{"compound": "LuHfN", "space_group": "P-6m2", "system": "in the ScHfN lattice", "method": "DFT-PBEsol", "lowest optical-branch frequency at the BZ center (negative for an imaginary mode) [cm⁻¹]": 55.19}
{"compound": "HfWMo2S8", "space_group": "C2", "method": "rVV10", "lowest optical-branch frequency at the BZ center (negative for an imaginary mode) [cm⁻¹]": 96.93}
{"compound": "Li4AgCl5", "space_group": "R3m", "system": "+2% uniaxial strain along [1-100], other dimensions held", "method": "DFT (r2SCAN)", "lowest optical-branch frequency at the BZ center (negative for an imaginary mode) [cm⁻¹]": 20.55, "average electronic part of the relative permittivity": 2.591, "directionally averaged long-wavelength refractive index": 1.610}
{"compound": "ordered Sn0.125Ge0.125Si0.75", "space_group": "Cm", "method": "MACE-MPA-0 (machine-learned potential)", "lowest optical-branch frequency at the BZ center (negative for an imaginary mode) [cm⁻¹]": 85.71}
{"compound": "MgCd2Zn4O7", "space_group": "Cm", "method": "DFT (r2SCAN)", "lowest optical-branch frequency at the BZ center (negative for an imaginary mode) [cm⁻¹]": 68.18}
{"compound": "BaTiAs2", "space_group": "P63/mmc", "method": "hybrid DFT (HSE06)", "lowest optical-branch frequency at the BZ center (negative for an imaginary mode) [cm⁻¹]": 66.54}
{"compound": "ordered Hg0.5Zn0.5Te", "space_group": "I-42d", "method": "DFT (LDA)", "lowest optical-branch frequency at the BZ center (negative for an imaginary mode) [cm⁻¹]": 30.35}
{"compound": "Zr3TiO", "space_group": "Pm-3m", "method": "hybrid DFT (HSE06)", "lowest optical-branch frequency at the BZ center (negative for an imaginary mode) [cm⁻¹]": 158.9}
{"compound": "Cs4RbCuO2Se", "space_group": "P4/mmm", "method": "DFT-PBEsol", "lowest optical-branch frequency at the BZ center (negative for an imaginary mode) [cm⁻¹]": 16.18}
{"compound": "V2Co3", "space_group": "I4/mmm", "system": "at p = 8 GPa", "method": "DFT-PBEsol", "lowest optical-branch frequency at the BZ center (negative for an imaginary mode) [cm⁻¹]": 107.0}
{"compound": "ordered Hf0.5Zr0.5O2", "space_group": "Pmmn", "method": "DFT-PBEsol", "lowest optical-branch frequency at the BZ center (negative for an imaginary mode) [cm⁻¹]": 37.78, "average κL at 300 K [W/m-K]": 3.556, "average lattice thermal conductivity of the isotopically pure crystal at 300 K [W/m-K]": 3.561}
{"compound": "LaPdGe", "space_group": "I41md", "method": "DFT (r2SCAN)", "lowest optical-branch frequency at the BZ center (negative for an imaginary mode) [cm⁻¹]": 62.80}
{"compound": "Mg2NbN3", "space_group": "C2/c", "method": "DFT-PBEsol", "lowest optical-branch frequency at the BZ center (negative for an imaginary mode) [cm⁻¹]": 137.7, "average κL at 300 K [W/m-K]": 20.51, "average lattice thermal conductivity of the isotopically pure crystal at 300 K [W/m-K]": 20.77}
{"compound": "CsGaPH", "space_group": "P3m1", "method": "DFT (LDA)", "lowest optical-branch frequency at the BZ center (negative for an imaginary mode) [cm⁻¹]": 76.10, "average electronic part of the relative permittivity": 7.471, "directionally averaged long-wavelength refractive index": 2.733}
{"compound": "AgGa4AlSe8", "space_group": "P-42m", "method": "HISS+SOC", "lowest optical-branch frequency at the BZ center (negative for an imaginary mode) [cm⁻¹]": 43.97}
{"compound": "La3LuLi4O4", "space_group": "I4mm", "method": "SevenNet-l3i5 (machine-learned potential)", "remark": "doubtful: it relaxed to a cell whose proportions differ from the given one's by over 8%", "lowest optical-branch frequency at the BZ center (negative for an imaginary mode) [cm⁻¹]": -69.41}